Simulation summary

Formula	Symmetry	Case	Functional	Surface energy [J/m2]
tetragonal Ni2WC8N8	I4/mcm	(211)-oriented surface, C termination above N, C and C	r²SCAN	0.62